crystal & symmetry & method & result \\
\hline
L10 CoPt & P4/mmm & r2SCAN meta-GGA & mean Bader charge (Co) 0.58 e; mean Bader charge (Pt) -0.58 e \\
NaBaAlF$_6$ & Pna2$_1$ & r2SCAN meta-GGA & mean Bader charge (Na) 0.91 e; mean Bader charge (Ba) 1.76 e; mean Bader charge (Al) 2.63 e; mean Bader charge (F) -0.88 e \\
Mg$_2$Pt$_3$Zn & Cmmm & r2SCAN meta-GGA & mean Bader charge (Mg) 1.63 e; mean Bader charge (Pt) -1.29 e; mean Bader charge (Zn) 0.61 e \\
IrInSn$_3$ & Pmma & r2SCAN meta-GGA & mean Bader charge (Ir) -1.26 e; mean Bader charge (In) 0.42 e; mean Bader charge (Sn) 0.28 e \\
ordered ZnBr$_{1.5}$Cl$_{0.5}$ & Pmm2 & r2SCAN+rVV10 & mean Bader charge (Zn) 1.06 e; mean Bader charge (Br) -0.51 e; mean Bader charge (Cl) -0.60 e \\
HfNbZn$_4$ & F$\bar{4}$3m & r2SCAN meta-GGA & mean Bader charge (Hf) 1.29 e; mean Bader charge (Nb) 0.50 e; mean Bader charge (Zn) -0.45 e \\
CsCl-type PbTe & - & r2SCAN+rVV10 & mean Bader charge (Pb) 0.73 e; mean Bader charge (Te) -0.73 e \\
NiRh$_3$As$_2$ & Ibam & r2SCAN meta-GGA & mean Bader charge (Ni) 0.15 e; mean Bader charge (Rh) -0.09 e; mean Bader charge (As) 0.06 e \\
C$_{14}$H$_{15}$ClN$_2$O & P$\bar{1}$ & r2SCAN+rVV10 & mean Bader charge (C) 0.14 e; mean Bader charge (H) 0.18 e; mean Bader charge (O) -1.19 e; mean Bader charge (N) -1.34 e; mean Bader charge (Cl) -0.76 e \\
A15 Zr$_3$Sn & - & r2SCAN meta-GGA & mean Bader charge (Zr) 0.57 e; mean Bader charge (Sn) -1.71 e \\
La$_6$PSe$_2$S$_3$ & C2/m & r2SCAN+rVV10 & mean Bader charge (La) 1.59 e; mean Bader charge (P) -1.88 e; mean Bader charge (Se) -1.47 e; mean Bader charge (S) -1.57 e \\
ordered Zr$_{0.25}$Ti$_{0.75}$N & Pm$\bar{3}$m & r2SCAN meta-GGA & mean Bader charge (Zr) 2.13 e; mean Bader charge (Ti) 1.80 e; mean Bader charge (N) -1.88 e \\